Calculated properties

Ra3BaO4 (space group Cmmm, #65) by r2SCAN → formation energy -2.58 eV per atom
CaBPO5 (calcium borophosphate) (space group P3121, #152) by r2SCAN → formation energy -2.87 eV per atom